Calculated properties

When a random alloy of Co0.5Ni1.5MnGa (space group Fm-3m) is calculated with r²SCAN, the mean absolute spin magnetic moment within Co atomic spheres is 1.46 Bohr magnetons, the mean absolute spin magnetic moment within Ni atomic spheres is 0.67 Bohr magnetons and the mean absolute spin magnetic moment within Mn atomic spheres is 3.57 Bohr magnetons.
When a random solid solution of CoAl1−xZrx (x = 0.267) (space group Pm-3m) is calculated with r²SCAN, the mean absolute spin magnetic moment within Co atomic spheres is 0.81 Bohr magnetons.
We ran r²SCAN on a random solid solution of Fe1−xMox (x = 0.75) (space group Im-3m) and found that its mean absolute spin magnetic moment within Fe atomic spheres is 2.82 Bohr magnetons.